HfZrZn (space group Fmmm) by DFT-r2SCAN -> E above hull 35 meV atom⁻¹, cohesive energy 4.69 eV per atom, D(E_F) 0.77 per eV per atom, unrenormalized Sommerfeld coefficient γ_0 5.43 mJ/(mol K²), density ρ 9.46 g/cm3, formation energy with SOC -0.181 eV per atom
orthorhombic NaNpO2(CO3) (space group Pmn2_1, no. 31) by DFT-r2SCAN -> C_V,m at 50 K 36.0 J/(mol K), C_V,m at 100 K 76.8 J/(mol K), C_V,m at 200 K 117.6 J/(mol K), C_V,m at 298 K 140.0 J/(mol K), C_V,m at 600 K 172.8 J/(mol K), C_V,m at 1000 K 188.0 J/(mol K)
Sb8Se3 (space group R-3m) by r²SCAN+D4, harmonic, at constant volume -> r2SCAN harmonic phonon heat capacity at 298 K 267 J/(mol K)
rhombohedral Y8P3NSe4 (space group R-3m, no. 166) by DFT-r2SCAN -> E above hull 58 meV atom⁻¹, cohesive energy 5.61 eV per atom, D(E_F) 0.31 per eV per atom, unrenormalized Sommerfeld coefficient γ_0 11.7 mJ/(mol K²), density ρ 5.26 g/cm3
orthorhombic YSi3 (space group Cmcm, no. 63) by DFT-r2SCAN -> E above hull 142 meV atom⁻¹, cohesive energy 4.87 eV per atom, D(E_F) 0.30 per eV per atom, unrenormalized Sommerfeld coefficient γ_0 2.88 mJ/(mol K²), density ρ 3.78 g/cm3
triclinic Sr2Co(SeO3)3 (space group P-1, no. 2) by r²SCAN+U -> phonon entropy S_ph(50 K) 36 J/(mol K), phonon entropy S_ph(100 K) 116 J/(mol K), phonon entropy S_ph(200 K) 255 J/(mol K), phonon entropy S_ph(298 K) 363 J/(mol K), phonon entropy S_ph(600 K) 590 J/(mol K), phonon entropy S_ph(1000 K) 771 J/(mol K)
orthorhombic ordered In2.5Ga0.5Bi (space group Pbam, no. 55) by r²SCAN+rVV10 -> E above hull 89 meV atom⁻¹, cohesive energy 2.60 eV per atom, D(E_F) 0.47 per eV per atom, unrenormalized Sommerfeld coefficient γ_0 4.40 mJ/(mol K²), density ρ 8.28 g/cm3, formation energy with SOC 0.071 eV per atom
hexagonal Hf2FeCo3 (space group P6_3/mmc, no. 194) by PBEsol+DMFT -> Sommerfeld coefficient γ 46.332 mJ/(mol K²)
TaNb2W3Mo6 (space group Immm) by DFT-r2SCAN -> E above hull 2 meV atom⁻¹, cohesive energy 6.66 eV per atom, D(E_F) 0.48 per eV per atom, unrenormalized Sommerfeld coefficient γ_0 13.6 mJ/(mol K²), density ρ 12.78 g/cm3, formation energy with SOC -0.113 eV per atom
monoclinic CuZnF4 (space group C2/c, no. 15) by DFT-r2SCAN -> C_V,m at 50 K 26.4 J/(mol K), C_V,m at 100 K 64.2 J/(mol K), C_V,m at 200 K 108.6 J/(mol K), C_V,m at 298 K 127.8 J/(mol K), C_V,m at 600 K 143.4 J/(mol K), C_V,m at 1000 K 147.6 J/(mol K)
B2 CoAl (space group Pm-3m, no. 221) by DFT-r2SCAN -> C_V,m at 50 K 3.0 J/(mol K), C_V,m at 100 K 16.4 J/(mol K), C_V,m at 200 K 35.4 J/(mol K), C_V,m at 298 K 42.4 J/(mol K), C_V,m at 600 K 47.8 J/(mol K), C_V,m at 1000 K 49.2 J/(mol K)
monoclinic La8Sc2In (space group C2/m, no. 12) by DFT-r2SCAN -> E above hull 55 meV atom⁻¹, cohesive energy 3.90 eV per atom, D(E_F) 1.05 per eV per atom, unrenormalized Sommerfeld coefficient γ_0 27.3 mJ/(mol K²), density ρ 5.93 g/cm3